Calculated properties

Q: What does hybrid DFT (HSE06) give for CoRh<sub>2</sub>Mo<sub>3</sub> (P-6m2) (remark: another spin order may be lower)?
A: The total magnetic moment is 2.61 μB per formula unit.

Q: What does DFT (r2SCAN) give for Al<sub>3</sub>Sr<sub>4</sub>LiN<sub>6</sub> (Im-3m)?
A: The total magnetic moment is 0.00 μB per formula unit.

Task: estimate the r²SCAN+rVV10 result for GeS2 (P3221).
Answer: total magnetic moment 0.00 μB per formula unit

Q: What does r²SCAN+rVV10 give for LiCrVTe3 (P-31m)?
A: The total magnetic moment is 3.0 μB per formula unit.

Task: estimate the DFT (r2SCAN) result for PdRhAs (P4/nmm).
Answer: total magnetic moment 0.00 μB per formula unit

Q: What does r²SCANh give for MgLiBN<sub>2</sub> (I-4m2)?
A: The total magnetic moment is 0.00 μB per formula unit.

Task: estimate the HSE06+D3(BJ) result for TiReS3Se (P3m1) (remark: another spin order may be lower).
Answer: total magnetic moment 0.90 μB per formula unit

Q: What does SCAN give for Cs3RhO4 (I4/mmm) (remark: doubtful: the run may have ended in a false, metastable or unconverged electronic or spin state)?
A: The total magnetic moment is 0.00 μB per formula unit.